DFT results

hexagonal GaN, (O$_{\mathrm{N}}$–Zn$_{\mathrm{Ga}}$) defect complex
functional: HSE
net spin moment at charge 0: 0 Bohr magnetons

orthorhombic perovskite VCaO$_{3}$(110) surface
functional: r²SCAN
remark: perhaps lowered by a distortion
surface energy: 1.1 J m-2

ordered YAgTe$_{1.5}$S$_{0.5}$ (space group Cm)
functional: r2SCAN+rVV10
46 component of the elastic stiffness tensor in Voigt notation: -3.8 GPa

GeO (space group Pmn2$_{1}$)
functional: r2SCAN and r2SCAN+rVV10
refractive index for light polarized along the a axis: 2.581
n (E ∥ b): 2.320
refractive index for polarisation parallel to the c-axis: 2.560
observed: GeO (amorphous): refractive index = 1.78

GeSbSe (space group C2/m)
functional: the study of doping limits (r2SCAN+rVV10, against HSE06's band edges)
p-type Fermi-level pinning energy above the valence-band maximum: -0.09 eV

Hg$_{3}$MnSe$_{4}$ (space group P-43m)
functional: GGA-PBEsol
mean atomic volume: 28 Å³/atom

m-ZrO$_{2}$, (C$_{\mathrm{O}}$–F$_{\mathrm{i}}$) defect complex
functional: r²SCAN
remark: C_O–F_i can rearrange into a lower defect
metastable (2-/3-) CTL above the VBM: 2.25 eV

CoRbSbCl$_{6}$ (space group P312)
functional: r2SCAN+U+rVV10
N$_{V}$ (300 K): 8.2e+20 per cm³
splitting between the top valence band and the next same-spin band: 0.91 eV
energy distance to the opposite-spin VBM: 0.10 eV

Ca2Cd2As3 (space group C2/m)
functional: r²SCAN
4d-projected electron count per Cd site in the occupied bands: 10
occupied Cd 4d band centre relative to the VBM: -9.16 eV
4s-projected electron count per As site in the occupied bands: 1.8
occupied As 4s band centre relative to the VBM: -10.77 eV
4p-projected electron count per As site in the occupied bands: 4.6
occupied As 4p band centre relative to the VBM: -2.54 eV

Ga$_{3}$Zn$_{4}$CuCa$_{2}$ (space group P-4m2)
functional: r²SCAN
11 component of the elastic stiffness tensor in Voigt notation: 112 GPa
12 component of the elastic stiffness tensor in Voigt notation: 28.2 GPa
13 component of the elastic stiffness tensor in Voigt notation: 58.2 GPa
33 component of the elastic stiffness tensor in Voigt notation: 102 GPa
44 component of the elastic stiffness tensor in Voigt notation: 26.0 GPa
66 component of the elastic stiffness tensor in Voigt notation: 26.9 GPa

SnBi$_{2}$Tl$_{2}$S$_{6}$ (space group P-31m)
functional: r2SCAN shifted to the HSE06 gap+SOC
n(0): 3.18
clamped-ion dielectric permittivity ε(∞): 10.1
refractive index at 589 nm: 3.87
long-wavelength birefringence: 0.049
Δn at 589 nm: 0.432
absorption threshold for vertical transitions at α = 1 μm⁻¹: 1.53 eV

Ba$_{5}$P$_{2}$O$_{2}$ (space group Ima2), n-type conduction
functional: HSE06+SOC
Seebeck coefficient S at T = 900 K and doping concentration 1e+18 cm⁻³: -565 μV K⁻¹
Seebeck coefficient S at T = 900 K and doping concentration 1e+19 cm⁻³: -370 μV K⁻¹
Seebeck coefficient S at T = 900 K and doping concentration 1e+20 cm⁻³: -202 μV K⁻¹
Seebeck coefficient S at T = 900 K and doping concentration 1e+21 cm⁻³: -87 μV K⁻¹

AuBa$_{3}$O (space group C2/m)
functional: r2SCAN+rVV10
5d-projected local density of states at the Fermi level per eV per barium atom: 0.78
5d-projected local density of states at the Fermi level per eV per gold atom: 0.026
2p-projected local density of states at the Fermi level per eV per oxygen atom: 0.080

Heusler GaMnRu$_{2}$ (space group Fm-3m)
functional: PET-OMATPES (a learned potential that was trained on r2SCAN), at its own relaxed structure and not DFT's
enthalpy of formation: -0.4 eV atom⁻¹

Rh$_{2}$MgCaN$_{2}$ (space group Fmmm)
functional: r²SCAN
Mg–neighbour distance averaged over the 4 closest atoms: 2.355 Å

Ni$_{3}$TcCe$_{2}$Si$_{4}$ (space group P-4m2)
functional: r²SCAN
⟨V$_{Bader}$⟩(Ce): 18.7 Å³
⟨V$_{Bader}$⟩(Tc): 18.5 Å³
⟨V$_{Bader}$⟩(Ni): 14.4 Å³
⟨V$_{Bader}$⟩(Si): 14.7 Å³

Al$_{2}$GaN$_{3}$(310) surface (space group Cmc2$_{1}$)
functional: r²SCAN
surface ionisation energy: 5.8 eV

Ni$_{2}$MgYGe$_{2}$ (space group P-3m1)
functional: r²SCAN
11 component of the elastic stiffness tensor in Voigt notation: 227 GPa
12 component of the elastic stiffness tensor in Voigt notation: 86.0 GPa
13 component of the elastic stiffness tensor in Voigt notation: 58.1 GPa
33 component of the elastic stiffness tensor in Voigt notation: 168 GPa
44 component of the elastic stiffness tensor in Voigt notation: 55.9 GPa
14 component of the elastic stiffness tensor in Voigt notation: 20.8 GPa

HfTa(AsO4)3 (space group R3c)
functional: r²SCAN
computed smallest direct gap: 4.57 eV
computed band gap with SOC: 4.48 eV

In$_{3}$AgP$_{2}$Te$_{2}$ (space group P-4m2)
functional: Boltzmann equation in r2SCAN+rVV10
ratio of coherence conductivity κ$_{c}$ to total lattice thermal conductivity κ$_{L}$ at room temperature (BTE with the r2SCAN functional): 3.93 %
ratio of maximum to minimum directional lattice thermal conductivity at room temperature from the Boltzmann transport equation with the r2SCAN functional: 2.48
smallest eigenvalue of the κ$_{L}$ tensor at room temperature (r2SCAN-BTE): 0.99 W/mK
average phonon linewidth-to-frequency ratio at room temperature from the Boltzmann transport equation with r2SCAN: 3.48 %
average lattice thermal conductivity at room temperature (r2SCAN+rVV10): 1.97 W/mK

ordered K$_{0.5}$Na$_{0.5}$CuBr$_{2}$ (space group I222)
functional: r²SCAN
minimum optical phonon frequency ω$_{min}$ at the Γ point (imaginary modes negative): 43.90 1/cm
mean electronic dielectric constant ε$_{∞}$: 3.225
direction-averaged n(0): 1.796

Zr$_{2}$C (space group P-3m1)
functional: RPA@r2SCAN
enthalpy of formation: -0.7 eV atom⁻¹

Li16Cu5Al11 (space group P-4m2)
functional: r²SCAN
enthalpy of formation: -0.2 eV atom⁻¹

Hf2OsZn (space group Fm-3m)
functional: r²SCAN
volumetric mass density: 14.52 g/cc
energy above the lowest-energy combination of other phases: 73 meV atom⁻¹
E$_{coh}$: 6.02 eV atom⁻¹
electronic density of states at the Fermi level N(E$_{F}$): 0.38 per eV per atom

Zn$_{2}$MgO$_{3}$ (space group P3m1), external pressure of 5 GPa
functional: r²SCAN
mean atomic volume: 11 Å³/atom

WIn$_{2}$O$_{3}$ (space group P-1)
functional: the learned potential PET-MAD, at its own relaxed structure and not DFT's
volume after relaxation with a machine learning potential: 16.12 Å³/atom
E$_{f}$ (MLIP energies, MLIP-relaxed geometries): -1.542 eV atom⁻¹
ML-potential decomposition energy (negative if stable, all structures relaxed with the same potential): 33 meV atom⁻¹

Bi$_{2}$AgSe$_{3}$Cl (space group P2$_{1}$/m), Va$_{\mathrm{Bi}}$ defect, Wyckoff 2e, x = 0.19, y = 0.25, z = 0.93
functional: HSE
(1+/3-) CTL above the VBM: 0.50 eV
(1+/3-) CTL below the CBM: 0.60 eV

Cd2Zn2Te3Se (space group C2), electrons
functional: HSE06+SOC
Seebeck coefficient S at room temperature and doping concentration 1e+18 cm⁻³: -219 μV K⁻¹
Seebeck coefficient S at room temperature and doping concentration 1e+19 cm⁻³: -74 μV K⁻¹

PtZn$_{2}$O$_{4}$(001) surface (space group Cm)
functional: r2SCAN+rVV10
remark: may be polar
surface energy: 1.8 J m-2

wurtzite AlN (space group P6$_{3}$mc), (B$_{\mathrm{Al}}$–Va$_{\mathrm{Al}}$) defect complex
functional: HSE
remark: B_Al–v_Al(+3) can rearrange into a lower defect; the host may rearrange around B_Al–v_Al(+3); B_Al–v_Al can rearrange into a lower defect
metastable (3+/2+) CTL above the VBM: 0.33 eV
metastable (3+/2+) CTL below the CBM: 5.27 eV

L21 AlHfRu$_{2}$
functional: r²SCAN
ε′(633 nm): 14
ε″(633 nm): 16

CaNiSb (space group Pnma)
functional: r²SCAN
imaginary part of the interband dielectric function at 3 eV: 8.9
imaginary part of the interband dielectric function at 5 eV: 7.7